Simulation summary

monoclinic Mg3WO6(0 1 0) [P21/c], 10.6 Å film
functional: GGA-PBEsol
surface IP: 5.86 eV

Ba2Ca2SbBiS [I4mm], (100) surface, 5.2 Å film
functional: HSE06
surface IP: 3.28 eV

monoclinic Ba5B4O10F2(0 0 1) [C2/c], 2 O termination above B and O, from the bulk band edges
functional: HSE06
surface IP: 6.52 eV

orthorhombic TiGeO4(1 0 0) [Cmmm]
functional: r²SCAN
surface IP: 7.82 eV